{"formula": "KNaO", "sg": "P4/nmm", "xc": "r²SCAN", "isochoric heat capacity C_V at T = 50 K [J/(mol K)]": 16.8, "isochoric heat capacity C_V at T = 100 K [J/(mol K)]": 39.9, "isochoric heat capacity C_V at T = 200 K [J/(mol K)]": 61.5, "isochoric heat capacity C_V at T = 298 K [J/(mol K)]": 68.1, "isochoric heat capacity C_V at T = 600 K [J/(mol K)]": 73.2, "isochoric heat capacity C_V at T = 1000 K [J/(mol K)]": 74.1}
{"formula": "Pd25Ge9", "sg": "P-3, trigonal", "xc": "r²SCAN", "isochoric heat capacity C_V at T = 50 K [J/(mol K)]": 316, "isochoric heat capacity C_V at T = 100 K [J/(mol K)]": 609, "isochoric heat capacity C_V at T = 200 K [J/(mol K)]": 775, "isochoric heat capacity C_V at T = 298 K [J/(mol K)]": 813, "isochoric heat capacity C_V at T = 600 K [J/(mol K)]": 840, "isochoric heat capacity C_V at T = 1000 K [J/(mol K)]": 843}
{"formula": "BaMg3GeN4", "sg": "Cm", "xc": "r²SCAN", "isochoric heat capacity C_V at T = 50 K [J/(mol K)]": 23.4, "isochoric heat capacity C_V at T = 100 K [J/(mol K)]": 65.7, "isochoric heat capacity C_V at T = 200 K [J/(mol K)]": 134.1, "isochoric heat capacity C_V at T = 298 K [J/(mol K)]": 171.0, "isochoric heat capacity C_V at T = 600 K [J/(mol K)]": 207.9, "isochoric heat capacity C_V at T = 1000 K [J/(mol K)]": 218.7}
{"formula": "IrGeP", "sg": "Pmn21, orthorhombic", "xc": "r²SCAN", "isochoric heat capacity C_V at T = 50 K [J/(mol K)]": 12.3, "isochoric heat capacity C_V at T = 100 K [J/(mol K)]": 34.8, "isochoric heat capacity C_V at T = 200 K [J/(mol K)]": 57.6, "isochoric heat capacity C_V at T = 298 K [J/(mol K)]": 66.0, "isochoric heat capacity C_V at T = 600 K [J/(mol K)]": 72.3, "isochoric heat capacity C_V at T = 1000 K [J/(mol K)]": 73.8}
{"formula": "Cr2UO6", "sg": "P-31m, trigonal", "xc": "r2SCAN+U", "isochoric heat capacity C_V at T = 50 K [J/(mol K)]": 15.3, "isochoric heat capacity C_V at T = 100 K [J/(mol K)]": 54.9, "isochoric heat capacity C_V at T = 200 K [J/(mol K)]": 128.7, "isochoric heat capacity C_V at T = 298 K [J/(mol K)]": 169.2, "isochoric heat capacity C_V at T = 600 K [J/(mol K)]": 207.9, "isochoric heat capacity C_V at T = 1000 K [J/(mol K)]": 217.8}
{"formula": "BaSr2S3", "sg": "Immm", "xc": "r2SCAN+rVV10", "isochoric heat capacity C_V at T = 50 K [J/(mol K)]": 48.6, "isochoric heat capacity C_V at T = 100 K [J/(mol K)]": 101.4, "isochoric heat capacity C_V at T = 200 K [J/(mol K)]": 134.4, "isochoric heat capacity C_V at T = 298 K [J/(mol K)]": 142.2, "isochoric heat capacity C_V at T = 600 K [J/(mol K)]": 147.6, "isochoric heat capacity C_V at T = 1000 K [J/(mol K)]": 148.8}
{"formula": "Pb2Cu3O2(NO3)2(SeO3)2", "sg": "Cmc21, orthorhombic", "xc": "r2SCAN+rVV10", "isochoric heat capacity C_V at T = 50 K [J/(mol K)]": 122, "isochoric heat capacity C_V at T = 100 K [J/(mol K)]": 230, "isochoric heat capacity C_V at T = 200 K [J/(mol K)]": 345, "isochoric heat capacity C_V at T = 298 K [J/(mol K)]": 414, "isochoric heat capacity C_V at T = 600 K [J/(mol K)]": 511, "isochoric heat capacity C_V at T = 1000 K [J/(mol K)]": 547}
{"formula": "Cd7ZnTe8", "sg": "F-43m", "xc": "r2SCAN+rVV10", "isochoric heat capacity C_V at T = 50 K [J/(mol K)]": 206, "isochoric heat capacity C_V at T = 100 K [J/(mol K)]": 323, "isochoric heat capacity C_V at T = 200 K [J/(mol K)]": 378, "isochoric heat capacity C_V at T = 298 K [J/(mol K)]": 389, "isochoric heat capacity C_V at T = 600 K [J/(mol K)]": 397, "isochoric heat capacity C_V at T = 1000 K [J/(mol K)]": 398}
{"formula": "Sr2CeIrO6", "sg": "P21/c", "xc": "r²SCAN", "isochoric heat capacity C_V at T = 50 K [J/(mol K)]": 44, "isochoric heat capacity C_V at T = 100 K [J/(mol K)]": 105, "isochoric heat capacity C_V at T = 200 K [J/(mol K)]": 176, "isochoric heat capacity C_V at T = 298 K [J/(mol K)]": 208, "isochoric heat capacity C_V at T = 600 K [J/(mol K)]": 237, "isochoric heat capacity C_V at T = 1000 K [J/(mol K)]": 245}
{"formula": "K4ZnAs2", "sg": "R-3m, rhombohedral", "xc": "r2SCAN+rVV10", "isochoric heat capacity C_V at T = 50 K [J/(mol K)]": 90.3, "isochoric heat capacity C_V at T = 100 K [J/(mol K)]": 140.0, "isochoric heat capacity C_V at T = 200 K [J/(mol K)]": 163.8, "isochoric heat capacity C_V at T = 298 K [J/(mol K)]": 169.4, "isochoric heat capacity C_V at T = 600 K [J/(mol K)]": 172.9, "isochoric heat capacity C_V at T = 1000 K [J/(mol K)]": 174.3}
{"formula": "Ca5Ir3O12", "sg": "P-62m", "xc": "r²SCAN", "isochoric heat capacity C_V at T = 50 K [J/(mol K)]": 46, "isochoric heat capacity C_V at T = 100 K [J/(mol K)]": 146, "isochoric heat capacity C_V at T = 200 K [J/(mol K)]": 306, "isochoric heat capacity C_V at T = 298 K [J/(mol K)]": 388, "isochoric heat capacity C_V at T = 600 K [J/(mol K)]": 466, "isochoric heat capacity C_V at T = 1000 K [J/(mol K)]": 486}
{"formula": "MgCdTe2", "sg": "P3m1", "xc": "r2SCAN+rVV10", "isochoric heat capacity C_V at T = 50 K [J/(mol K)]": 45.6, "isochoric heat capacity C_V at T = 100 K [J/(mol K)]": 73.2, "isochoric heat capacity C_V at T = 200 K [J/(mol K)]": 90.8, "isochoric heat capacity C_V at T = 298 K [J/(mol K)]": 95.6, "isochoric heat capacity C_V at T = 600 K [J/(mol K)]": 98.8, "isochoric heat capacity C_V at T = 1000 K [J/(mol K)]": 99.2}
{"formula": "AgMg2AlSe4", "sg": "I-42m, tetragonal", "xc": "r2SCAN+rVV10", "isochoric heat capacity C_V at T = 50 K [J/(mol K)]": 66.4, "isochoric heat capacity C_V at T = 100 K [J/(mol K)]": 119.2, "isochoric heat capacity C_V at T = 200 K [J/(mol K)]": 168.0, "isochoric heat capacity C_V at T = 298 K [J/(mol K)]": 183.2, "isochoric heat capacity C_V at T = 600 K [J/(mol K)]": 195.2, "isochoric heat capacity C_V at T = 1000 K [J/(mol K)]": 197.6}
{"formula": "KLi2(OH)3", "sg": "P21/m, monoclinic", "xc": "r2SCAN+rVV10", "isochoric heat capacity C_V at T = 50 K [J/(mol K)]": 21.6, "isochoric heat capacity C_V at T = 100 K [J/(mol K)]": 55.8, "isochoric heat capacity C_V at T = 200 K [J/(mol K)]": 106.2, "isochoric heat capacity C_V at T = 298 K [J/(mol K)]": 137.7, "isochoric heat capacity C_V at T = 600 K [J/(mol K)]": 177.3, "isochoric heat capacity C_V at T = 1000 K [J/(mol K)]": 194.4}
{"formula": "CdZn3Se4", "sg": "Amm2, orthorhombic", "xc": "r2SCAN+rVV10", "isochoric heat capacity C_V at T = 50 K [J/(mol K)]": 71.2, "isochoric heat capacity C_V at T = 100 K [J/(mol K)]": 136.8, "isochoric heat capacity C_V at T = 200 K [J/(mol K)]": 179.2, "isochoric heat capacity C_V at T = 298 K [J/(mol K)]": 189.6, "isochoric heat capacity C_V at T = 600 K [J/(mol K)]": 196.8, "isochoric heat capacity C_V at T = 1000 K [J/(mol K)]": 198.4}
{"formula": "Zn4MnTe5", "sg": "I-4, tetragonal", "xc": "r2SCAN+rVV10", "isochoric heat capacity C_V at T = 50 K [J/(mol K)]": 105, "isochoric heat capacity C_V at T = 100 K [J/(mol K)]": 185, "isochoric heat capacity C_V at T = 200 K [J/(mol K)]": 230, "isochoric heat capacity C_V at T = 298 K [J/(mol K)]": 240, "isochoric heat capacity C_V at T = 600 K [J/(mol K)]": 247, "isochoric heat capacity C_V at T = 1000 K [J/(mol K)]": 249}